Co2NiIr (I-4m2, No. 119) by DFT-r2SCAN -> magnetisation μ0M 1.37 T, degree of spin polarisation at the Fermi energy -44 %
dicalcium ruthenate (Ca2RuO4) (I4/mmm, No. 139) by DFT-r2SCAN -> magnetisation μ0M 0.26 T, degree of spin polarisation at the Fermi energy -100 %
Fe6RhIr (P4/mmm, No. 123) by DFT-r2SCAN -> magnetisation μ0M 2.21 T, degree of spin polarisation at the Fermi energy -26 %
BaRhIrZn (R3m, No. 160) by DFT-r2SCAN -> magnetisation μ0M 0.066 T, degree of spin polarisation at the Fermi energy -71 %